{"compound": "Gd5C2Cl9", "space_group": "P2_1/c", "method": "r²SCAN", "frequency of the lowest-lying optical mode [cm-1]": 22}
{"compound": "LiBiTe2", "space_group": "I41/amd", "method": "r²SCAN+rVV10", "frequency of the lowest-lying optical mode [cm-1]": -51, "maximum phonon frequency ω_max at Γ (with NAC) [cm-1]": 215}